NbVW6 (Cmmm, no. 65) was studied in r²SCAN, where its modulus of the vanadium nuclear quadrupole coupling e²Qq/h equals 1.25 MHz and its highest NQR transition frequency for V equals 0.266 MHz.
Rb2NbOCl5 (I4mm, no. 107) was studied in r2SCAN+rVV10, where its modulus of the niobium nuclear quadrupole coupling e²Qq/h equals 107 MHz, its highest NQR transition frequency for Nb equals 17.9 MHz, its electric field gradient Vzz at O equals -5.84 ×10²¹ V/m², its EFG asymmetry parameter η at the O site equals 0.00, its modulus of the oxygen nuclear quadrupole coupling e²Qq/h equals 3.61 MHz and its highest NQR transition frequency for O equals 1.08 MHz.
BaAgIn2Ge (I4mm, no. 107) was studied in r²SCAN, where its modulus of the germanium nuclear quadrupole coupling e²Qq/h equals 10.3 MHz and its highest NQR transition frequency for Ge equals 1.71 MHz.
Within r²SCAN, VMnRuAl (P4mm, no. 99) is found to have a modulus of the manganese nuclear quadrupole coupling e²Qq/h of 4.20 MHz, a highest NQR transition frequency for Mn of 1.26 MHz, an electric field gradient Vzz at Ru of -3.93 ×10²¹ V/m², an EFG asymmetry parameter η at the Ru site of 0.00, a modulus of the ruthenium nuclear quadrupole coupling e²Qq/h of 43.7 MHz and a highest NQR transition frequency for Ru of 13.1 MHz.
Within r²SCAN, LaIrSb (Pnma, no. 62) is found to have a modulus of the antimony nuclear quadrupole coupling e²Qq/h of 68.7 MHz and a highest NQR transition frequency for Sb of 20.5 MHz.
Within r²SCAN, La2RuRh3Sb4 (P-4m2, no. 115) is found to have a modulus of the ruthenium nuclear quadrupole coupling e²Qq/h of 75.0 MHz and a highest NQR transition frequency for Ru of 22.5 MHz.
Within r2SCAN+rVV10, Ba2HOBr (Cmme, no. 67) is found to have a modulus of the oxygen nuclear quadrupole coupling e²Qq/h of 0.647 MHz, a highest NQR transition frequency for O of 0.174 MHz, an electric field gradient Vzz at H of -0.034 ×10²¹ V/m², an EFG asymmetry parameter η at the H site of 0.54, a modulus of the hydrogen nuclear quadrupole coupling e²Qq/h of 0.0024 MHz and a highest NQR transition frequency for H of 0.0021 MHz.
Within r²SCAN, Sr2CdO2Br2 (C2/m, no. 12) is found to have a modulus of the bromine nuclear quadrupole coupling e²Qq/h of 24.5 MHz and a highest NQR transition frequency for Br of 13.3 MHz.
Within r²SCAN, Ni2Pd2Pt (Immm, no. 71) is found to have a modulus of the palladium nuclear quadrupole coupling e²Qq/h of 13.8 MHz and a highest NQR transition frequency for Pd of 3.99 MHz.
Mg2ZrPd9 (P4/mmm) was studied in r²SCAN, where its modulus of the zirconium nuclear quadrupole coupling e²Qq/h equals 3.10 MHz and its highest NQR transition frequency for Zr equals 0.931 MHz.
ScZrTi (P-3m1, no. 164) was studied in r²SCAN, where its modulus of the zirconium nuclear quadrupole coupling e²Qq/h equals 20.5 MHz, its highest NQR transition frequency for Zr equals 6.15 MHz, its electric field gradient Vzz at Ti equals 2.81 ×10²¹ V/m², its EFG asymmetry parameter η at the Ti site equals 0.00, its modulus of the titanium nuclear quadrupole coupling e²Qq/h equals 16.8 MHz and its highest NQR transition frequency for Ti equals 3.59 MHz.
Within r²SCAN, Zr2NbBi (P4/mmm) is found to have a modulus of the niobium nuclear quadrupole coupling e²Qq/h of 93.0 MHz, a highest NQR transition frequency for Nb of 15.5 MHz, an electric field gradient Vzz at Bi of 14.2 ×10²¹ V/m², an EFG asymmetry parameter η at the Bi site of 0.00, a modulus of the bismuth nuclear quadrupole coupling e²Qq/h of 145 MHz and a highest NQR transition frequency for Bi of 24.1 MHz.
Within r²SCAN, LaTc2Si2B (P4/mmm, no. 123) is found to have a modulus of the boron nuclear quadrupole coupling e²Qq/h of 1.45 MHz and a highest NQR transition frequency for B of 0.727 MHz.
Within r2SCAN+rVV10, Ba2GaSb2 (Ibam, no. 72) is found to have a modulus of the gallium nuclear quadrupole coupling e²Qq/h of 1.21 MHz, a highest NQR transition frequency for Ga of 0.619 MHz, an electric field gradient Vzz at Sb of -20.9 ×10²¹ V/m², an EFG asymmetry parameter η at the Sb site of 0.61, a modulus of the antimony nuclear quadrupole coupling e²Qq/h of 274 MHz and a highest NQR transition frequency for Sb of 77.3 MHz.
RbOH (P21/m, no. 11) was studied in r²SCAN, where its modulus of the oxygen nuclear quadrupole coupling e²Qq/h equals 9.11 MHz, its highest NQR transition frequency for O equals 2.73 MHz, its electric field gradient Vzz at H equals 4.74 ×10²¹ V/m², its EFG asymmetry parameter η at the H site equals 0.02, its modulus of the hydrogen nuclear quadrupole coupling e²Qq/h equals 0.327 MHz and its highest NQR transition frequency for H equals 0.247 MHz.
Within r2SCAN+rVV10, ThH2I2 (R-3m, no. 166) is found to have a modulus of the hydrogen nuclear quadrupole coupling e²Qq/h of 0.033 MHz, a highest NQR transition frequency for H of 0.025 MHz, an electric field gradient Vzz at I of 8.11 ×10²¹ V/m², an EFG asymmetry parameter η at the I site of 0.00, a modulus of the iodine nuclear quadrupole coupling e²Qq/h of 135 MHz and a highest NQR transition frequency for I of 40.5 MHz.